When tetragonal NdCuAl₃ [I4mm] is calculated with r²SCAN, the plasma frequency is 4.61 eV, the rms Fermi velocity is 7.93 ×10⁵ m/s, the resistivity times mean free path is 19.5 ×10⁻¹⁶ Ω m², the lowest plasma frequency is 4.05 eV, the highest plasma frequency is 4.87 eV and the resistivity times mean free path along best axis is 18.2 ×10⁻¹⁶ Ω m². We ran r²SCAN on orthorhombic Sc₂TiPd₅ [Pbam] and found that its plasma frequency is 3.06 eV, its rms Fermi velocity is 3.00 ×10⁵ m/s, its resistivity times mean free path is 17.2 ×10⁻¹⁶ Ω m², its lowest plasma frequency is 2.72 eV, its highest plasma frequency is 3.34 eV and its resistivity times mean free path along best axis is 14.9 ×10⁻¹⁶ Ω m². We ran r²SCAN on orthorhombic Ta₂Fe₇ [Fmmm] and found that its plasma frequency is 2.81 eV, its rms Fermi velocity is 2.84 ×10⁵ m/s, its resistivity times mean free path is 20.0 ×10⁻¹⁶ Ω m², its lowest plasma frequency is 2.19 eV, its highest plasma frequency is 3.19 eV and its resistivity times mean free path along best axis is 17.1 ×10⁻¹⁶ Ω m². We ran r²SCAN on tetragonal LaAg₃Au [I4mm] and found that its plasma frequency is 4.34 eV, its rms Fermi velocity is 6.33 ×10⁵ m/s, its resistivity times mean free path is 17.4 ×10⁻¹⁶ Ω m², its lowest plasma frequency is 4.09 eV, its highest plasma frequency is 4.80 eV and its resistivity times mean free path along best axis is 14.1 ×10⁻¹⁶ Ω m². We ran r²SCAN on La2Cu2In [P4/mbm] and found that its plasma frequency is 3.30 eV, its rms Fermi velocity is 3.81 ×10⁵ m/s, its resistivity times mean free path is 18.3 ×10⁻¹⁶ Ω m², its lowest plasma frequency is 2.96 eV, its highest plasma frequency is 3.89 eV and its resistivity times mean free path along best axis is 13.8 ×10⁻¹⁶ Ω m². When orthorhombic Mg₆AuGa₂ [Immm] is calculated with r²SCAN, the plasma frequency is 4.62 eV, the rms Fermi velocity is 6.59 ×10⁵ m/s, the resistivity times mean free path is 16.8 ×10⁻¹⁶ Ω m², the lowest plasma frequency is 4.28 eV, the highest plasma frequency is 5.08 eV and the resistivity times mean free path along best axis is 13.9 ×10⁻¹⁶ Ω m². We ran r²SCAN on monoclinic Y₂MnGe₂ [C2/m] and found that its plasma frequency is 1.11 eV, its rms Fermi velocity is 2.85 ×10⁵ m/s, its resistivity times mean free path is 122 ×10⁻¹⁶ Ω m², its lowest plasma frequency is 0.79 eV, its highest plasma frequency is 1.50 eV and its resistivity times mean free path along best axis is 70.8 ×10⁻¹⁶ Ω m². When orthorhombic CaAu₂Ga₅ [Immm] is calculated with r²SCAN, the plasma frequency is 5.33 eV, the rms Fermi velocity is 7.85 ×10⁵ m/s, the resistivity times mean free path is 14.6 ×10⁻¹⁶ Ω m², the lowest plasma frequency is 4.76 eV, the highest plasma frequency is 6.01 eV and the resistivity times mean free path along best axis is 11.8 ×10⁻¹⁶ Ω m². When trigonal Cs₃Pb₂Br₉ [P3̄m1] is calculated with r2SCAN+rVV10, the plasma frequency is 0.50 eV, the rms Fermi velocity is 2.46 ×10⁵ m/s, the resistivity times mean free path is 508 ×10⁻¹⁶ Ω m², the lowest plasma frequency is 0.31 eV, the highest plasma frequency is 0.57 eV and the resistivity times mean free path along best axis is 389 ×10⁻¹⁶ Ω m². When tetragonal CrIrAl₅ [P4/mmm] is calculated with r²SCAN, the plasma frequency is 4.79 eV, the rms Fermi velocity is 6.01 ×10⁵ m/s, the resistivity times mean free path is 14.4 ×10⁻¹⁶ Ω m², the lowest plasma frequency is 3.79 eV, the highest plasma frequency is 5.22 eV and the resistivity times mean free path along best axis is 12.3 ×10⁻¹⁶ Ω m². We ran r²SCAN on orthorhombic NbVB₄ [Immm] and found that its plasma frequency is 4.72 eV, its rms Fermi velocity is 5.14 ×10⁵ m/s, its resistivity times mean free path is 12.1 ×10⁻¹⁶ Ω m², its lowest plasma frequency is 4.39 eV, its highest plasma frequency is 4.99 eV and its resistivity times mean free path along best axis is 11.0 ×10⁻¹⁶ Ω m². When tetragonal Ta₃PdAu [I4mm] is calculated with r²SCAN, the plasma frequency is 4.27 eV, the rms Fermi velocity is 4.74 ×10⁵ m/s, the resistivity times mean free path is 13.7 ×10⁻¹⁶ Ω m², the lowest plasma frequency is 2.56 eV, the highest plasma frequency is 4.91 eV and the resistivity times mean free path along best axis is 10.5 ×10⁻¹⁶ Ω m². When monoclinic Ag₂Ga₅Al₅ [C2/m] is calculated with r²SCAN, the plasma frequency is 7.09 eV, the rms Fermi velocity is 9.81 ×10⁵ m/s, the resistivity times mean free path is 10.3 ×10⁻¹⁶ Ω m², the lowest plasma frequency is 5.48 eV, the highest plasma frequency is 8.98 eV and the resistivity times mean free path along best axis is 7.08 ×10⁻¹⁶ Ω m². We ran r²SCAN on BaIn3 [Cmcm] and found that its plasma frequency is 3.58 eV, its rms Fermi velocity is 6.13 ×10⁵ m/s, its resistivity times mean free path is 25.6 ×10⁻¹⁶ Ω m², its lowest plasma frequency is 3.01 eV, its highest plasma frequency is 4.02 eV and its resistivity times mean free path along best axis is 20.1 ×10⁻¹⁶ Ω m². When monoclinic Ba₃CuIn₂ [C2/c] is calculated with r²SCAN, the plasma frequency is 1.81 eV, the rms Fermi velocity is 2.58 ×10⁵ m/s, the resistivity times mean free path is 41.4 ×10⁻¹⁶ Ω m², the lowest plasma frequency is 1.21 eV, the highest plasma frequency is 2.41 eV and the resistivity times mean free path along best axis is 25.0 ×10⁻¹⁶ Ω m². We ran r²SCAN on orthorhombic Hf₄Ti₃Nb [Pmm2] and found that its plasma frequency is 2.60 eV, its rms Fermi velocity is 2.44 ×10⁵ m/s, its resistivity times mean free path is 19.3 ×10⁻¹⁶ Ω m², its lowest plasma frequency is 2.37 eV, its highest plasma frequency is 2.90 eV and its resistivity times mean free path along best axis is 16.3 ×10⁻¹⁶ Ω m².